r²SCAN+U+rVV10 gives the (100) surface of C14H28CoN2O12 (P-1) (ending in H over C) a site-projected magnetic moment of the outermost Co atoms of 2.62 Bohr magnetons.

r2SCAN predicts that a NiRh₂Se₄(201̄) slab (No. 12) (outermost layer Se, subsurface Rh, Se and Ni) has a site-projected magnetic moment of the outermost Ni atoms of 0.94 Bohr magnetons.

r2SCAN predicts that the (001) surface of layered perovskite Sr2RuO4 (I4/mmm) (ending in O over Sr) has a site-projected magnetic moment of the outermost Ru atoms of 1.10 Bohr magnetons.

r²SCAN+rVV10 predicts that a CrPS₄(111) slab (No. 12) (outermost layer S, subsurface S and Cr) has a site-projected magnetic moment of the outermost Cr atoms of 2.73 Bohr magnetons.

r2SCAN gives the (10-14) surface of FeWN2 (P63/mmc) (ending in N over N and Fe2W2) a site-projected magnetic moment of the outermost Fe atoms of 2.96 Bohr magnetons.

r2SCAN gives a L12 TiCo₃(110) slab (No. 221) (outermost layer half a plane of Co, subsurface TiCo) a site-projected magnetic moment of the outermost Co atoms of 1.82 Bohr magnetons and a site-projected magnetic moment of the outermost Ti atoms of 0.75 Bohr magnetons.

r²SCAN+U predicts that a Ca₂CoSi₂O₇(110) slab (No. 113) (outermost layer half a plane of Co, subsurface 2 O) has a site-projected magnetic moment of the outermost Co atoms of 2.54 Bohr magnetons.

r2SCAN predicts that the (111) surface of GdIn3 (Pm-3m) (ending in GdIn3 over GdIn3) has a site-projected magnetic moment of the outermost Gd atoms of 7.25 Bohr magnetons.

r2SCAN gives the (100) surface of Fe3S (I-4) (ending in Fe over S, Fe, Fe and Fe) a site-projected magnetic moment of the outermost Fe atoms of 2.95 Bohr magnetons.

r2SCAN gives the (011) surface of Fe5Co6Al (Immm) (ending in half a plane of Al over Co) a site-projected magnetic moment of the outermost Co atoms of 1.99 Bohr magnetons and a site-projected magnetic moment of the outermost Fe atoms of 3.16 Bohr magnetons.

r²SCAN+U predicts that the (010) surface of SrCaMn2O6 (Pmc21) (ending in 2 O over O) has a site-projected magnetic moment of the outermost Mn atoms of 2.33 Bohr magnetons.

r2SCAN gives a Cu₂(PO₄)F(101̄) slab (No. 15) (outermost layer O, subsurface CuO) a site-projected magnetic moment of the outermost Cu atoms of 0.64 Bohr magnetons.

r2SCAN gives the (11-20) surface of La4MnOS6 (P63mc) (ending in S over LaS and La2MnOS2) a site-projected magnetic moment of the outermost Mn atoms of 4.14 Bohr magnetons.

r2SCAN predicts that a C15 ZrZn₂(110) slab (outermost layer half a plane of Zn, subsurface ZrZn) has a site-projected magnetic moment of the outermost Zr atoms of 0.62 Bohr magnetons.

r2SCAN gives the (100) surface of YTiGe (P4/nmm) (ending in YTiGe over YTiGe) a site-projected magnetic moment of the outermost Ti atoms of 0.92 Bohr magnetons.

r2SCAN gives a FeB-type MnB(001) slab (outermost layer MnB, subsurface MnB) a site-projected magnetic moment of the outermost Mn atoms of 2.85 Bohr magnetons.

r²SCAN+U predicts that the (001) surface of Ca2MnWO6 (P21/c) (ending in half a plane of Ca over O, O, O, MnW, O, O, O, 2 Ca and O) has a site-projected magnetic moment of the outermost Mn atoms of 4.02 Bohr magnetons.

r2SCAN gives a Nb₂Mn₃Ni(0001) slab (No. 194) (outermost layer half a plane of Ni, subsurface Nb) a site-projected magnetic moment of the outermost Ni atoms of 0.78 Bohr magnetons.